Computed values

Crystal, Symmetry, Functional, Remark, Result
Cu3POSe3, No. 8, r2SCAN, signs depend on the cell's orientation, piezo constant e11 -0.41 C/m²; piezo constant e12 -0.02 C/m²; piezo constant e13 -0.21 C/m²; piezo constant e15 0.30 C/m²; piezo constant e24 0.20 C/m²; piezo constant e26 0.02 C/m²
AgTlTeO3, No. 45, r2SCAN+rVV10 and r2SCAN, signs depend on the cell's orientation, piezo constant e15 0.03 C/m²; piezo constant e24 -0.04 C/m²; piezo constant e31 -0.24 C/m²; piezo constant e32 -0.01 C/m²; piezo constant e33 -1.02 C/m²
PtErSb, No. 216, r2SCAN, signs depend on the cell's orientation, piezo constant e14 0.36 C/m²
In2S3, Cmc21, r2SCAN+rVV10 and r2SCAN, signs depend on the cell's orientation, piezo constant e15 -0.33 C/m²; piezo constant e24 -0.08 C/m²; piezo constant e31 -0.27 C/m²; piezo constant e32 -0.09 C/m²; piezo constant e33 0.25 C/m²
HfMnCu2S4, No. 121, r2SCAN and PBEsol+U, signs depend on the cell's orientation, piezo constant e14 0.10 C/m²; piezo constant e36 0.14 C/m²
Ca4EuO(BO3)3, Cm, r2SCAN and HSE06, signs depend on the cell's orientation, piezo constant e11 0.26 C/m²; piezo constant e12 0.46 C/m²; piezo constant e13 -0.14 C/m²; piezo constant e15 0.26 C/m²; piezo constant e24 0.33 C/m²; piezo constant e26 0.82 C/m²
SnFeZnF6, No. 5, r2SCAN+U and HSE06, signs depend on the cell's orientation, piezo constant e14 -0.15 C/m²; piezo constant e16 0.23 C/m²; piezo constant e21 0.73 C/m²; piezo constant e22 1.38 C/m²; piezo constant e23 0.60 C/m²; piezo constant e25 0.19 C/m²
LAMOX, No. 1, r2SCAN, signs depend on the cell's orientation, piezo constant e31 0.92 C/m²; piezo constant e32 0.33 C/m²; piezo constant e33 2.16 C/m²; piezo constant e34 0.50 C/m²; piezo constant e35 0.43 C/m²; piezo constant e36 -0.17 C/m²
Ga2YLaO6, No. 26, r2SCAN, signs depend on the cell's orientation, piezo constant e15 -0.12 C/m²; piezo constant e24 -0.04 C/m²; piezo constant e31 -0.13 C/m²; piezo constant e32 0.24 C/m²; piezo constant e33 -0.24 C/m²
ScNi2BiO6, No. 146, r2SCAN+U and HSE06, signs depend on the cell's orientation, piezo constant e11 -0.02 C/m²; piezo constant e14 -0.04 C/m²; piezo constant e15 -0.31 C/m²; piezo constant e22 -0.21 C/m²; piezo constant e31 0.21 C/m²; piezo constant e33 0.72 C/m²
NH4NaPO3F·H2O, No. 7, r2SCAN+rVV10 and r2SCAN, signs depend on the cell's orientation, piezo constant e31 -0.03 C/m²; piezo constant e32 0.02 C/m²; piezo constant e33 -0.02 C/m²; piezo constant e35 -0.15 C/m²
V4O13As2, No. 1, r2SCAN and HSE06, signs depend on the cell's orientation, piezo constant e11 -0.34 C/m²; piezo constant e12 0.09 C/m²; piezo constant e13 0.28 C/m²; piezo constant e14 -0.27 C/m²; piezo constant e15 0.01 C/m²; piezo constant e16 0.35 C/m²